Simulation summary

Compound  Space group  System  experiment  Method  Remark  Result
orthorhombic YSc3Se4  Cmmm  -  -  DFT-r2SCAN  -  L* 71; CIE 1976 a* coordinate 9; yellowness (b*) 52; metric chroma C*_ab 52
tetragonal MgAg4Zn4  I4/mmm  -  -  DFT-r2SCAN  -  average atomic basin volume of magnesium from Bader analysis 5.8 Å3; average atomic basin volume of silver from Bader analysis 19.6 Å3; average atomic basin volume of zinc from Bader analysis 14.8 Å3
monoclinic C2H5ClCuO4  P21/c  -  -  r²SCAN+rVV10  -  E_form -0.85 eV/atom
triclinic AgTi2Te4  P-1  -  -  DFT-HSE06  -  theoretical minimum vertical gap between the valence and conduction bands 0.15 eV
tetragonal Th2Ni3P4  P-4m2  -  -  DFT-r2SCAN  -  magnetic moment 0.00 μB per atom
triclinic Cr5NiS8  P-1  -  -  DFT-r2SCAN  not the ground state  magnetic moment 1.20 μB per atom
β-cristobalite SiO2  I-42d  -  SiO2 (tridymite): refractive index = 1.47 (average); SiO2 (α-quartz, P3121): exciton binding energy = 0.6 eV (single crystal, approximate, absorption edge minus first exciton peak)  HSE06+BSE  -  binding energy of the lowest zero-momentum exciton 1.322 eV; n at 589 nm including e–h interaction 1.521
ScGaO3  P63cm  -  -  DFT-r2SCAN  -  density 4.97 g/cm3; E_compound − E_competing phases -1 meV/atom; cohesion energy 6.05 eV/atom
Sc2MgZrC  P4/mmm  -  -  DFT-r2SCAN  -  reflectance (λ = 450 nm) 46 %; reflectance (λ = 550 nm) 52 %; reflectance (λ = 633 nm) 45 %; reflectance (λ = 650 nm) 45 %
triclinic Gd3NbO7  P-1  for T = 300 K  -  DFT-r2SCAN  -  lattice thermal conductivity κ_L of an individual 100 nm crystallite along the a axis 1.8 W m⁻¹ K⁻¹; κ_L along b in a single 100 nm grain 1.9 W m⁻¹ K⁻¹; single-grain lattice thermal conductivity κ_l (c axis, 100 nm grain) 2.2 W m⁻¹ K⁻¹
cubic YbPo  Fm-3m  n-type carriers  -  HSE06 with spin–orbit coupling  -  maximum S²σ/τ at 300 K 9.2 ×10¹⁰ W/(m K² s); maximum S²σ/τ at 600 K 24 ×10¹⁰ W/(m K² s); maximum S²σ/τ at 900 K 44 ×10¹⁰ W/(m K² s)
In0.0625Ga0.9375N/Al0.125Ga0.875N on GaN(0001)  -  -  -  HSE06 with spin–orbit coupling  this method failed a lab check: barrier for holes  valence band offset of In0.0625Ga0.9375N with respect to Al0.125Ga0.875N 0.184 eV
orthorhombic FePdP  Pnma  double counting: fixed, bands: r2scan, kelvin: 600  -  r²SCAN+DMFT at 600 K with a fixed double counting  -  minimum of the magnetic-ion character at the VBM and at the CBM (DMFT, 0 if gapless or if the gap is set by a wide band) 0.00 %
hexagonal ZrTa4S8  P63/mmc  -  -  DFT-r2SCAN  -  imaginary dielectric function ε_2 (interband only) at 0.5 eV 3.7; imaginary dielectric function ε_2 (interband only) at 0.75 eV 6.5; imaginary dielectric function ε_2 (interband only) at 1 eV 9.2; imaginary dielectric function ε_2 (interband only) at 1.25 eV 8.0; imaginary dielectric function ε_2 (interband only) at 1.5 eV 9.8; imaginary dielectric function ε_2 (interband only) at 2 eV 9.5
monoclinic Rh4Pt8In  C2/m  -  -  DFT-r2SCAN  -  average volume per atom 15.2 Å³ per atom
trigonal YCu3S3  P-31m  for T = 300 K  -  DFT-r2SCAN  -  a-axis phonon thermal conductivity κ_ph 1.4 W m⁻¹ K⁻¹; κ_lat (b axis) 1.4 W m⁻¹ K⁻¹; κ_L,c 1.3 W m⁻¹ K⁻¹
AlSb (110) contacted by WB  -  -  -  DFT-r2SCAN  -  interfacial energy 1.68 J/m²
MnSn2F6  C2/c  -  -  r²SCAN+U+rVV10  -  Mn spin moment magnitude (with SOC) 4.17 μB; net spin magnetisation including spin-orbit coupling 5.00 μB per formula unit
orthorhombic BaSrPdO3  Imm2  -  -  DFT-r2SCAN  -  electron Fröhlich parameter α_e 2.51; polaron binding energy E_pol (electron) 98 meV; hole Fröhlich parameter α_h 4.34; polaron binding energy for holes 186 meV; average LO phonon energy 38 meV
HfSiO4  I41/amd  vacancy of Hf next to a vacancy of O  -  DFT-HSE06  the host may rearrange around v_Hf–v_O(+2)  (2+/0) charge transition level above the VBM 1.20 eV; (2+/0) charge transition level below the CBM 6.04 eV
Mg2VO3  P-3m1  -  -  r²SCAN+U shifted to the HSE06 gap  -  refractive index n (λ → ∞) 1.91; electronic contribution to the dielectric constant 3.64; refractive index at 589 nm 1.95; birefringence in the long-wavelength limit 0.088; birefringence at 589 nm 0.110; Abbe no. 30
crystalline MoTiN2/amorphous ZrO2 interface, interfacial oxygen 7 nm⁻²  -  -  -  r²SCAN with HSE06 band edges  a learned potential made the glass; doubtful  hole injection barrier 2.627 eV
NaLi3Ge2  Pnma  -  -  DFT-r2SCAN  -  DOS(E_F) 0.17 per eV per atom
ordered Hf0.5Zr0.5O2  P-1  V_O, Wyckoff position 2i (0.43, 0.17, 0.34)  -  DD-RSH-CAM  further charges may be stable  (2+/+) charge transition level above the VBM 4.31 eV; (2+/+) charge transition level below the CBM 2.20 eV; (+/0) charge transition level above the VBM 4.82 eV; (+/0) charge transition level below the CBM 1.69 eV
orthorhombic Nd3Si2O8Cl  Pnma  for T = 600 K  -  DFT-r2SCAN  -  median mean free path of heat-carrying phonons 16 nm; median heat-carrier speed 2.8 km s⁻¹; κ-weighted median phonon relaxation time 4.7 ps
tetragonal Sr4Zr3O10  I4/mmm  -  -  DFT-r2SCAN  -  theoretical bandgap energy 3.82 eV
orthorhombic ZrVCo  Imma  -  -  DFT-PBEsol  -  bulk modulus B_0 181 GPa
SrRu2Ge2  Fddd  -  -  DFT-r2SCAN  -  E_form -0.55 eV/atom
tetragonal TiNi5Zn2  I4/mmm  -  -  DFT-r2SCAN  -  unscreened Drude plasma energy 3.20 eV; minimum principal-axis bare plasma energy ħω_p,min 3.06 eV; lowest bulk plasmon energy 12.00 eV; Q_LSP (−ε′/ε″) at 633 nm 0.14; solar absorptivity of the opaque material 38 %; daylight transmission at 10 nm thickness 14 %
rhombohedral Hf2GeSb  R3m  -  -  DFT-r2SCAN  -  ρ × λ (worst axis) 42.1 ×10⁻¹⁶ Ω m²
orthorhombic SrYGe3  Cmcm  -  -  DFT-r2SCAN  -  wavelength of the dip in reflectivity 510 nm; dip reflectivity R_dip 41 %
monoclinic SrYF5  C2/c  -  -  DFT-HSE06  -  electronic contribution to the dielectric constant 2.30; index of refraction 1.52; birefringence magnitude 0.021; reflectance in the transparent region below the gap 0.042; electronic polarizability 6.86 Å³ per formula unit